{"compound": "hexagonal Ca₂Cu₆La", "space_group": "P6/mmm, No. 191", "method": "DFT-r2SCAN", "ωp [eV]": 4.67, "root-mean-square Fermi velocity [×10⁵ m/s]": 5.50, "λ × ρ0 [×10⁻¹⁶ Ω m²]": 13.4, "minimum plasma frequency [eV]": 4.00, "max. plasma freq. [eV]": 4.97, "best-axis ρλ [×10⁻¹⁶ Ω m²]": 12.4}